* Tl2CaMgBr6 (R-3): r2SCAN+rVV10 volume of the conventional unit cell (hexagonal axes) 932.4 Å³, number of atoms in the cell 30
* InVO4 (indium vanadate) (I4_1/a): DFT (LDA) volume of the conventional unit cell 255.8 Å³, number of atoms in the cell 24